DFT results

Within HSE06, ordered In$_{0.25}$Al$_{0.125}$Ga$_{0.625}$As$_{0.75}$Sb$_{0.25}$ [P3m1] (middle pair) (remark: doubtful: it includes the strain energy of another functional's geometry) is found to have an E(pair) − E(isolated defects) of -0.139 eV.